First-principles data

At the r²SCAN+rVV10 level, La<sub>5</sub>Fe<sub>2</sub>Te<sub>2</sub> [Cmce, No. 64] shows a D(E<sub>F</sub>) with spin-orbit interaction of 0.57 per eV per atom. At the r²SCAN+rVV10 level, TlCuAsBr<sub>6</sub> [C2, No. 5] shows an energy separation to the next valence band of the same spin of 0.07 eV.